{"compound": "UCoGa5", "space_group": "P4/mmm", "method": "DFT-r2SCAN", "cell volume V [Å³]": 120.0, "number of formula units Z": 1}
{"compound": "MgGeSb2", "space_group": "Pna2_1", "method": "PET-OMat-S+D3(BJ) (machine-learned potential)", "conventional cell volume (16 atoms) [Å³]": 499.0}
{"compound": "ScPdAu4", "space_group": "C2/m", "method": "TM", "volume of the conventional unit cell [Å³]": 203.2, "number of formula units Z": 2}
{"compound": "Sr2Al2O5", "space_group": "C2/m", "method": "r2SCAN+D3(BJ)-ATM", "unit cell volume [Å³]": 227.4, "number of formula units Z": 2, "volume per atom [Å³]": 12.64}
{"compound": "KScO2", "space_group": "R-3m", "method": "DFT (LDA)", "cell volume (hexagonal axes) [Å³]": 156.1, "number of atoms in the cell": 12}
{"compound": "Pt2Cu2Ga", "space_group": "R-3m", "method": "HISS", "cell volume V (hexagonal axes) [Å³]": 208.3, "number of formula units Z": 3}
{"compound": "Cu4SiGeO8", "space_group": "I-4m2", "method": "vdW-DF-cx", "unit-cell volume [Å³]": 294.3, "number of formula units Z": 2}
{"compound": "Th2BeSi", "space_group": "R3m", "method": "DFT-r2SCAN", "conventional cell volume (hexagonal axes) [Å³]": 289.0, "number of atoms in the cell": 12}
{"compound": "cubic tungsten trioxide", "method": "DFT (LDA)", "unit cell volume (4 atoms) [Å³]": 53.86}
{"compound": "InAl3P4", "space_group": "Pmm2", "method": "DFT-PBEsol", "conventional cell volume (8 atoms) [Å³]": 172.5}
{"compound": "Cs2CaCl4", "space_group": "I4/mmm", "method": "PET-OMat-S (machine-learned potential)", "volume of the unit cell [Å³]": 517.5, "number of formula units Z": 2}
{"compound": "Y2PtO5", "space_group": "C2/c", "method": "DFT-r2SCAN", "unit-cell volume (32 atoms) [Å³]": 473.6}
{"compound": "B20 RuGe", "method": "CHGNet 0.3.0 (machine-learned potential)", "volume of the unit cell (Z = 4) [Å³]": 115.7}
{"compound": "SrCd5O6", "space_group": "C2/m", "method": "DFT-r2SCAN", "unit-cell volume (Z = 2) [Å³]": 327.0, "volume per atom [Å³]": 13.63}
{"compound": "Tl2Hg3S4", "space_group": "C2/c", "method": "r2SCAN+rVV10", "unit cell volume [Å³]": 916.2, "number of formula units Z": 4, "volume per atom [Å³]": 25.45}
{"compound": "Y3Si6N11", "space_group": "P4bm", "method": "DFT-r2SCAN", "conventional cell volume (Z = 2) [Å³]": 475.2, "volume per atom [Å³]": 11.88}
{"compound": "Pt3SSe2Te3", "space_group": "P3m1", "method": "r2SCAN+rVV10", "volume of the conventional unit cell [Å³]": 204.7, "number of formula units Z": 1}
{"compound": "Ta2CrCo3", "space_group": "R-3m", "method": "DFT-PBEsol", "conventional cell volume (hexagonal axes) [Å³]": 224.7, "number of atoms in the cell": 18}
{"compound": "Sn3Si", "space_group": "P-4m2", "method": "MS2", "unit cell volume [Å³]": 123.0, "number of formula units Z": 1}
{"compound": "MgZnO2", "space_group": "R3m", "method": "DFT-PBEsol", "unit-cell volume (hexagonal axes) [Å³]": 285.0, "number of formula units Z": 6, "volume per atom [Å³]": 11.88}
{"compound": "Tl2Hg2ZrCl6", "space_group": "C2/m", "method": "r2SCAN+rVV10", "volume of the conventional unit cell [Å³]": 651.4, "number of formula units Z": 2, "volume per atom [Å³]": 29.61}
{"compound": "CaGeN2", "space_group": "I-42d", "method": "r2SCAN+rVV10", "volume of the unit cell (16 atoms) [Å³]": 207.8}
{"compound": "Sc3PdGa2", "space_group": "P4/mmm", "method": "PET-MAD-S 1.6 (machine-learned potential)", "unit-cell volume [Å³]": 110.5, "number of formula units Z": 1, "volume per atom [Å³]": 18.41}
{"compound": "Sc2SnGe", "space_group": "Imma", "method": "DFT-r2SCAN", "unit cell volume (16 atoms) [Å³]": 342.2}